DFT results

Q: What does r2SCAN give for cubic Al₃CHf₃ (space group Fd3̄m)?
A: The mass per unit volume is 9.10 g/cm^3, the energy relative to competing phases is 84 meV atom⁻¹, the E_coh is 5.94 eV/atom and the density of states at the Fermi energy is 0.66 per eV per atom.

Q: What does PBEsol give for CuGe4S2Se3 (space group R3m)?
A: The mass per unit volume is 5.337 g/cm^3, the mean nearest-neighbour distance is 2.513 Å, the lattice constant a is 3.768 Å and the average distance from the Cu site to its 3 nearest neighbors is 2.199 Å.